DFT results

r²SCAN+rVV10 gives SbHBrCl₆ (P1) a volume of the conventional unit cell (Z = 1) of 262.5 Å³.
r²SCAN-L gives Ca₂PdPt₅Al₄ (Cmmm) a cell volume V (24 atoms) of 428.7 Å³.